r2SCAN run on La2O5C (space group C2/c) finished: electron mass (along a) = 1.1 m_e, electron mass (along b) = 1.1 m_e, electron mass (normal to the ab plane) = 5.0 m_e
r2SCAN run on RbAs2F7 (space group P1) finished: electron mass (at 5° from a) = 1.4 m_e, electron mass (at 14° from the normal to the ac plane) = 3.9 m_e